DFT results

Task: estimate the r2SCAN result for Sc6BeZnN2 (space group Fm-3m).
Answer: net spin moment 0.00 μB per atom

Q: What does r2SCAN give for CuB2O4 (space group I-42d)?
A: The net spin moment is 0.00 μB per atom.

Q: What does r²SCAN+rVV10 give for LuNaTe2 (space group R-3m)?
A: The net spin moment is 0.00 μB per atom.

Task: estimate the r2SCAN result for rhombohedral YOF (space group R-3m).
Answer: net spin moment 0.00 μB per atom

Q: What does r2SCAN give for RbKPtC2 (space group P-3m1)?
A: The net spin moment is 0.00 μB per atom.

Q: What does r2SCAN give for AlReSi (space group Pnma)?
A: The net spin moment is 0.00 μB per atom.

Q: What does r2SCAN give for Co15Fe2Th2 (space group R-3m)?
A: The net spin moment is 1.51 μB per atom.

Q: What does r2SCAN give for Hf2LiN (space group P63/mmc)?
A: The net spin moment is 0.00 μB per atom.

Q: What does r²SCAN+rVV10 give for Cs3Sb2I9 (space group R3m)?
A: The net spin moment is 0.00 μB per atom.

Q: What does HSE06 give for Hf2CuN3 (space group Cmcm)?
A: The net spin moment is 0.00 μB per atom.

Task: estimate the HSE06 result for Ti4Pb3BaO12 (space group I4mm).
Answer: net spin moment 0.00 μB per atom

Task: estimate the r²SCAN+rVV10 result for WPo3O9 (space group P63).
Answer: net spin moment 0.00 μB per atom

Q: What does r2SCAN give for ordered Hf0.5Ti0.5Fe2 (space group F-43m)?
A: The net spin moment is 1.19 μB per atom.

Task: estimate the PBE result for LiInO2 (space group I41/amd).
Answer: net spin moment 0.00 μB per atom

Task: estimate the r2SCAN result for Co3Se2S (space group Pmmn) (remark: the magnetic order is undecided).
Answer: net spin moment 0.41 μB per atom

Q: What does r2SCAN give for NpCoB4 (space group P4/mmm)?
A: The net spin moment is 0.62 μB per atom.